Within PBEsol, H-LaBO3 (P21/m) is found to have a softest optical mode frequency at q = 0 (negative if unstable) of 83.49 1/cm, an isotropically averaged linear thermal expansion coefficient (TEC) at 300 K of 13.30 ppm/°C, a Gruneisen gamma at 300 K of 1.753, a constant-pressure heat capacity (Cp) at 300 K of 86.65 J/(mol K) and an entropy at 298.15 K of 98.05 J/(mol K). Within PET-OMAD-S (machine-learned potential), CaGe (Cmcm) is found to have a softest optical mode frequency at q = 0 (negative if unstable) of 88.78 1/cm, an isotropically averaged linear thermal expansion coefficient (TEC) at 300 K of 17.66 ppm/°C, a Gruneisen gamma at 300 K of 1.526, a constant-pressure heat capacity (Cp) at 300 K of 48.78 J/(mol K) and an entropy at 298.15 K of 70.46 J/(mol K). Within PET-OMAD-S (machine-learned potential), TiPtSi (F-43m) is found to have a softest optical mode frequency at q = 0 (negative if unstable) of 254.2 1/cm, an isotropically averaged linear thermal expansion coefficient (TEC) at 300 K of 6.391 ppm/°C, a Gruneisen gamma at 300 K of 1.512, a constant-pressure heat capacity (Cp) at 300 K of 67.17 J/(mol K) and an entropy at 298.15 K of 80.10 J/(mol K). theta-Al2Cu (I4/mcm) was studied in PET-OMAD-S (machine-learned potential), where its softest optical mode frequency at q = 0 (negative if unstable) equals 133.1 1/cm, its isotropically averaged linear thermal expansion coefficient (TEC) at 300 K equals 18.18 ppm/°C, its linear thermal expansivity normal to the c-axis at 300 K equals 17.23 ppm/°C, its linear thermal expansivity along c at 300 K equals 20.09 ppm/°C, its Gruneisen gamma at 300 K equals 2.090 and its constant-pressure heat capacity (Cp) at 300 K equals 71.43 J/(mol K). Experiment gives Al2Cu (I4/mcm) a linear thermal expansion coefficient of 16.1 10⁻⁶/K and a heat capacity of 73.56 J/(mol K) (290 to 373 K, mean over 17-100 C). Within PET-OMAD-S (machine-learned potential), TiPdPb (F-43m) is found to have a softest optical mode frequency at q = 0 (negative if unstable) of 164.7 1/cm, an isotropically averaged linear thermal expansion coefficient (TEC) at 300 K of 7.575 ppm/°C, a Gruneisen gamma at 300 K of 1.298, a constant-pressure heat capacity (Cp) at 300 K of 72.00 J/(mol K) and an entropy at 298.15 K of 110.88 J/(mol K). Within PBEsol, HfNbC (R3m) is found to have a softest optical mode frequency at q = 0 (negative if unstable) of 160.2 1/cm, an isotropically averaged linear thermal expansion coefficient (TEC) at 300 K of 4.739 ppm/°C, a Gruneisen gamma at 300 K of 1.141, a constant-pressure heat capacity (Cp) at 300 K of 61.74 J/(mol K) and an entropy at 298.15 K of 73.44 J/(mol K). HfPtSi (Pnma) was studied in PBEsol, where its softest optical mode frequency at q = 0 (negative if unstable) equals 76.95 1/cm, its isotropically averaged linear thermal expansion coefficient (TEC) at 300 K equals 7.603 ppm/°C, its Gruneisen gamma at 300 K equals 2.000, its constant-pressure heat capacity (Cp) at 300 K equals 68.94 J/(mol K) and its entropy at 298.15 K equals 94.11 J/(mol K). Within PET-OMAD-S (machine-learned potential), Be5Zr (P6/mmm) is found to have a softest optical mode frequency at q = 0 (negative if unstable) of 270.8 1/cm, an isotropically averaged linear thermal expansion coefficient (TEC) at 300 K of 9.525 ppm/°C, a Gruneisen gamma at 300 K of 1.150, a constant-pressure heat capacity (Cp) at 300 K of 105.18 J/(mol K) and an entropy at 298.15 K of 81.24 J/(mol K).